InGaNSb [Pmm2] was studied in SevenNet-0 (machine-learned potential) (remark: doubtful: it relaxed to a cell whose proportions differ from the given one's by over 8%), where its unit-cell volume equals 90.49 Å³, its number of atoms in the cell equals 4 and its volume per atom equals 22.62 Å³.

Nb4V2Cu3Au [Amm2] was studied in r²SCAN, where its unit-cell volume equals 303.5 Å³ and its number of formula units Z equals 2.

SrPd2Cd2 [I4/mmm] was studied in r²SCAN, where its unit-cell volume equals 234.6 Å³ and its number of atoms in the cell equals 10.

ordered Ga0.5Al0.5P0.75Sb0.25 [Amm2] was studied in GFN1-xTB (tight binding), where its unit-cell volume (16 atoms) equals 366.1 Å³.